Calculated properties

r²SCAN gives ullmannite-type PdSbS a small-sphere absorption in water over the 400–700 nm range of 14 μm²/μm³ and a small-sphere absorption in water over the 700–1350 nm range of 6.3 μm²/μm³.

r²SCAN gives CuInSn (space group F4̄3m) a bulk resistivity at room temperature of 8.0 micro-ohm cm.

r2SCAN + SOC predicts that free holes in ilmenite cadmium metatitanate (space group R3̄) has a (S²σ/τ)_max at T = 300 K of 48 ×10¹⁰ W/(m K² s), a (S²σ/τ)_max at T = 600 K of 61 ×10¹⁰ W/(m K² s) and a (S²σ/τ)_max at T = 900 K of 61 ×10¹⁰ W/(m K² s).

GGA-PBEsol predicts that Al₂NP (space group Pmn2₁) (under 12 GPa) has a cell volume per atom of 13.3 Å³ per atom.

r2SCAN+rVV10 gives C₁₁H₁₇N₅S₂ (space group P1̄) a density of states effective mass for electrons of 8.3 m₀, a NC (300 K) of 6e+20 per cm³, an energy difference between the first and second conduction bands of 0.01 eV, an effective hole mass of 6.9 m₀, a mh* (DOS) of 7.8 m₀ and a Nv at 300 K of 5.5e+20 per cm³.

r2SCAN shifted to the HSE06 gap predicts that Ce(IO₃)₃ (space group P2₁/c) has a refractive index along the b axis at 589 nm of 1.91, a refractive index n for 589 nm light polarised at 5° to the c axis of 1.95 and a refractive index (589 nm, nearly ⊥ bc plane) of 2.01.

PET-OMat-S (machine-learned potential) gives SrZnGa₂Sn (space group Imm2) a softest optical mode frequency at q = 0 (negative if unstable) of 36.50 cm^-1.

HSE predicts that B2 lanthanum monoarsenide has a calculated VBM–CBM gap of 0.00 eV.

HSE predicts that the (110) FePt₅Zn₄ surface (space group P4/mmm) (4.0 Å thick film) has a D(E) averaged from about 0.2 eV below to about 0.2 eV above EF of 0.304 states/eV per atom, a spin polarization near the Fermi level of -13.42 % and a maximum site-projected spin moment of 3.513 μ_B.

r2SCAN+U gives AlVF₅ (space group Immm) a Nv at 300 K of 1.2e+21 per cm³ and an E(VB) − E(VB−1) in the spin channel of the valence-band maximum of 0.06 eV.

r²SCAN gives the (001) NaSr₃SiS₃ surface (space group Pban) an E_surf of 0.26 J/m2.

HSE predicts that O vacancy in amorphous Zr2Al2O7 (mean over sites) (remark: this method failed its lab check; a learned potential made the glass) has a (+/2+) thermodynamic transition level above the valence band edge of 4.01 eV, a (+/2+) thermodynamic transition level below the conduction band edge of 1.26 eV, a (0/+) thermodynamic transition level above the valence band edge of 4.03 eV, a donor ionization energy (0/+) of 1.24 eV, an acceptor ionization energy (-/0) of 4.76 eV and a (-/0) thermodynamic transition level below the conduction band edge of 0.51 eV.